Calculated properties

Formula & Space group & Method & Remark & Result \\
\hline
FrK2Ag2AuBi2 & C2/m & HSE06 & - & conventional cell volume (Z = 2) 563.6 Å³ \\
NSi$_{2}$ & P4$_{2}$/mnm & PBEsol & - & conventional cell volume (6 atoms) 117.6 Å³ \\
gamma-FeNaO$_{2}$ & - & r2SCAN+U & - & conventional cell volume 222.4 Å³; number of atoms in the cell 16; volume per atom 13.90 Å³ \\
Mg$_{4}$AgIn$_{7}$ intermetallic & C2/m & r2SCAN & - & conventional cell volume (Z = 2) 549.8 Å³ \\
SnPd$_{4}$In intermetallic & Cmmm & PET-OMat-S (machine-learned potential) & - & conventional cell volume (Z = 2) 205.8 Å³ \\
DyNiPtO4 & P-1 & r2SCAN+U & - & conventional cell volume (Z = 2) 158.5 Å³ \\
lanthanum scandium silicide LaSc$_{2}$Si$_{3}$ & P4/mmm & r2SCAN & - & conventional cell volume (6 atoms) 120.4 Å³; volume per atom 20.07 Å³ \\
Al$_{3}$As$_{2}$InP$_{2}$ & P3m1 & PBEsol & - & conventional cell volume 182.6 Å³; number of atoms in the cell 8 \\
lead bismuth iron sulfide PbBiFeS$_{4}$ & Imm2 & r2SCAN & - & conventional cell volume (14 atoms) 333.2 Å³; volume per atom 23.80 Å³ \\
H8TiP2F6 & P-3m1 & rev-vdW-DF2 & - & conventional cell volume 183.0 Å³; number of atoms in the cell 17 \\
calcium tantalum oxide Ca$_{2}$Ta$_{2}$O$_{7}$ & P$\bar{1}$ & PET-OMat-S (machine-learned potential) & - & conventional cell volume (22 atoms) 337.7 Å³ \\
As$_{2}$SSc$_{3}$ & C2/m & MS1 & - & conventional cell volume (12 atoms) 238.2 Å³ \\
copper tin telluride Cu$_{2}$SnTe$_{3}$ & Imm2 & HSE12s & - & conventional cell volume (Z = 2) 350.4 Å³; volume per atom 29.20 Å³ \\
Re$_{4}$S$_{3}$Se$_{5}$ & P3m1 & r2SCAN+D3(BJ) & doubtful: a missing or small moment may come from starting with too little spin, or none & conventional cell volume 233.0 Å³; number of formula units Z 1 \\
Pt$_{2}$CuAl$_{4}$ intermetallic & C2/m & HSEsol & - & conventional cell volume (14 atoms) 199.3 Å³ \\
potassium selenide KSe$_{3}$ & C2/m & r2SCAN & - & conventional cell volume 486.1 Å³; number of atoms in the cell 16 \\